PdNiGe2 (Pmm2) | PET-OMat-S (machine-learned potential) | volume of the unit cell (4 atoms) 58.91 Å³
Al$_{2}$Ga$_{3}$Sb$_{3}$As$_{2}$ (R3m, #160) | DFT-LDA | volume of the unit cell (hexagonal axes, 30 atoms) 773.6 Å³
Mo$_{3}$TaTi$_{2}$ (Pm, #6) | r2SCAN meta-GGA | volume of the unit cell (Z = 1) 97.07 Å³ | volume per atom 16.18 Å³
K3NaO2 (P-4m2) | SevenNet-0 (machine-learned potential) | volume of the unit cell 123.8 Å³ | number of formula units Z 1
Sc$_{2}$Te$_{3}$ (R-3m, #166) | DFT-LDA | volume of the unit cell (hexagonal axes, Z = 3) 416.0 Å³
NbFeLaBaO$_{6}$ (I-4, #82) | SCAN+rVV10 | volume of the unit cell (Z = 2) 258.9 Å³
Mn$_{2}$Cu$_{2}$O$_{7}$ (C2/c, #15) | r2SCAN+U | volume of the unit cell 540.8 Å³ | number of formula units Z 4
Ga$_{16}$Te$_{8}$Se$_{31}$S (Cm, #8) | HSEsol | volume of the unit cell 2874 Å³ | number of formula units Z 2 | volume per atom 25.66 Å³
L11 PtCu (R-3m) | DFT (PBE) | volume of the unit cell (hexagonal axes) 83.59 Å³ | number of formula units Z 3
Y$_{2}$Sr$_{2}$Se$_{5}$ (P4/mmm, #123) | r2SCAN meta-GGA | volume of the unit cell 267.9 Å³ | number of formula units Z 1
AlZnSbTe (Pmm2, #25) | HSE06 hybrid DFT | volume of the unit cell 117.2 Å³ | number of formula units Z 1 | volume per atom 29.30 Å³
GaAl$_{3}$O$_{6}$ (R-3, #148) | PET-MAD-S 1.6 (machine-learned potential) | volume of the unit cell (hexagonal axes, 60 atoms) 528.2 Å³
YAgTe2 (P-3m1) | DFT (PBEsol) | volume of the unit cell (4 atoms) 109.1 Å³ | volume per atom 27.28 Å³
α-NaVO3 (C2/c) | r2SCAN meta-GGA | volume of the unit cell (40 atoms) 554.0 Å³ | volume per atom 13.85 Å³
La6Bi2Te3Se (C2/m) | r2SCAN+rVV10 | volume of the unit cell 808.6 Å³ | number of atoms in the cell 24
KZn4SnAs2 (P4/mmm) | DFT (PBEsol) | volume of the unit cell (8 atoms) 175.1 Å³ | volume per atom 21.89 Å³
RuCo (P6$_{3}$/mmc, #194) | MACE-MPA-0 (machine-learned potential) | volume of the unit cell (Z = 2) 50.09 Å³
HfSn3SSe7 (P3m1) | HSE06+D3 | volume of the unit cell (Z = 1) 311.5 Å³
Y$_{2}$H$_{2}$IBr$_{3}$ (P3m1, #156) | r2SCAN+rVV10 | volume of the unit cell (Z = 1) 185.4 Å³
VKF$_{3}$ (I4/mcm, #140) | r2SCAN+U | volume of the unit cell (Z = 4) 281.8 Å³
AlFe$_{2}$Te$_{4}$ (Fd-3m, #227) | r2SCAN meta-GGA | volume of the unit cell 1492 Å³ | number of formula units Z 8
PtPdGe (P6$_{3}$mc, #186) | DFT (PBEsol) | volume of the unit cell (Z = 2) 93.85 Å³ | volume per atom 15.64 Å³
AlAgO$_{2}$ (Pna2$_{1}$, #33) | DFT (PBEsol) | volume of the unit cell 201.0 Å³ | number of atoms in the cell 16
Al$_{6}$CrTa (P4/mmm, #123) | PET-OMat-S (machine-learned potential) | volume of the unit cell (8 atoms) 121.7 Å³
Sc$_{3}$Lu$_{5}$C$_{6}$ (P1, #1) | r2SCAN meta-GGA | volume of the unit cell (14 atoms) 207.4 Å³
TaHfN (P4/nmm, #129) | MACE-MPA-0 (machine-learned potential) | volume of the unit cell (Z = 2) 83.29 Å³ | volume per atom 13.88 Å³
ZrHf$_{2}$CN (R3m, #160) | SCAN | volume of the unit cell (hexagonal axes) 217.8 Å³ | number of formula units Z 3
NiFeV$_{4}$ (P4/mmm, #123) | r2SCAN meta-GGA (remark: doubtful) | volume of the unit cell 76.55 Å³ | number of formula units Z 1 | volume per atom 12.76 Å³
Hf2ZrSiO8 (I-4m2) | DFT (PBE) | volume of the unit cell 296.0 Å³ | number of atoms in the cell 24
HfSrO$_{3}$ (P4/mbm, #127) | SevenNet-l3i5 (machine-learned potential) | volume of the unit cell 139.5 Å³ | number of atoms in the cell 10
A15 Mo3Ge (Pm-3n) | LAK | volume of the unit cell 125.0 Å³ | number of formula units Z 2
PbAuNaSe$_{2}$ (P2/c, #13) | HSE06 hybrid DFT | volume of the unit cell (10 atoms) 280.7 Å³ | volume per atom 28.07 Å³